Simulation summary

Formula & Space group & Theory & Magnetic anisotropy constant [MJ/m³] & Magnetic anisotropy energy [meV per magnetic atom] & Spin magnetisation [T] \\
\hline
Ni$_{9}$Mg$_{2}$Y & R$\bar{3}$m & r²SCAN + SOC & -0.12 & -0.013 & 0.23 \\